Calculations on ZrTiCl4F2 in I4/mmm with LDA (remark: another spin order may be lower) yield a net magnetic moment of 1.69 μB per formula unit. With LDA, we obtain for cesium rhodium nickel sulfide (Cs2Rh2NiS4) in #69 a magnetic moment of 0.02 μB per formula unit. Calculations on tungsten vanadium sulfide (WVS4) in #187 with GGA-PBE (remark: another spin order may be lower) yield a net magnetic moment of 0.76 μB per formula unit. With r²SCAN, we obtain for intermetallic Rb2GaAlSn4 in #5 a total spin moment per formula unit of 0.00 μB.